DFT results

According to r2SCAN meta-GGA, V5Mn2Zn3 (P6/mmm) has a net moment per formula unit of 0.00 μB.

At the r2SCAN meta-GGA level, Hg2MnZnS2Se2 (Cm) (remark: not the ground state) shows a net moment per formula unit of 5.00 μB.

According to r2SCAN meta-GGA, MnNb35N18 (P1, triclinic) has a net moment per formula unit of 0.00 μB.

According to r2SCAN+U, NiRh3SbO8 (R-3m, rhombohedral) has a net moment per formula unit of 0.00 μB.

At the r2SCAN meta-GGA level, Li2CaC (R-3m) shows a net moment per formula unit of 0.00 μB.

According to GGA-PBE, La2Ni3Ge5 (Ibam, orthorhombic) has a net moment per formula unit of 0.00 μB.

According to PBEsol+SOC, Ba3Fe2PbO9 (P-3m1, trigonal) has a net moment per formula unit of 7.82 μB.

According to r2SCAN meta-GGA, NdCo9Si4 (I4/mcm, tetragonal) (remark: 4f moments left out) has a net moment per formula unit of 10.12 μB.

At the r2SCAN+rVV10 level, Ra2Cu2NpSe5 (C2/m, monoclinic) shows a net moment per formula unit of 0.00 μB.

According to r2SCAN+rVV10, GaSiO3 (C2/c) has a net moment per formula unit of 0.00 μB.

According to r2SCAN+rVV10, cubic KClO4 (F-43m, cubic) has a net moment per formula unit of 0.00 μB.

At the r2SCAN meta-GGA level, CsFe4Te4 (Cmmm) shows a net moment per formula unit of 0.00 μB.